Computed values

We ran DFT-r2SCAN on Y₃ScCu₄ (P4/mmm) and found that its unit cell volume is 158.2 Å³ and its number of atoms in the cell is 8.

We ran DFT-HSE06 on Sr2ScGaO5 (Ima2) and found that its conventional cell volume (36 atoms) is 509.4 Å³ and its volume per atom is 14.15 Å³.

We ran DFT-HSE06 on Pb₂Mg₂As₂O₈ClF (C2) and found that its unit cell volume (Z = 2) is 468.9 Å³.

We ran DFT-PBEsol on BaSrPb4 (P2/m) and found that its unit cell volume is 211.1 Å³, its number of formula units Z is 1 and its volume per atom is 35.19 Å³.

When PaB₂C (R-3m) is calculated with DFT-r2SCAN, the volume of the conventional unit cell (hexagonal axes) is 411.5 Å³ and the number of atoms in the cell is 36.

When LuTiTaO6 (P21/c) is calculated with r²SCANh, the unit cell volume is 411.1 Å³ and the number of atoms in the cell is 36.

When RbAgTe (P4/nmm) is calculated with PET-OMAD-S (machine-learned potential), the volume of the unit cell is 188.8 Å³, the number of atoms in the cell is 6 and the volume per atom is 31.46 Å³.

When Ta₄FeP (P4/mcc) is calculated with MACE-MPA-0 (machine-learned potential), the unit cell volume (12 atoms) is 187.9 Å³.

We ran optB88-vdW on In₃BN₃P (P3m1) and found that its unit cell volume (Z = 1) is 121.0 Å³ and its volume per atom is 15.12 Å³.

When AlNbO₄ (P-4m2) is calculated with DFT-PBEsol, the cell volume V (6 atoms) is 58.24 Å³ and the volume per atom is 9.707 Å³.

We ran DFT-r2SCAN on NiFeS₄ (P2₁/c) and found that its unit cell volume (Z = 2) is 170.2 Å³.

When orthorhombic LaRhO₃ is calculated with DFT-r2SCAN, the cell volume V (20 atoms) is 250.6 Å³.